Calculated properties

PW91 predicts that Hg3MgS3O (P3m1) (remark: doubtful: it includes the strain energy of another functional's geometry) has an energy of mixing from MgHg3O4 and MgHg3S4 in the P3m1 structure of 9.271 meV/atom.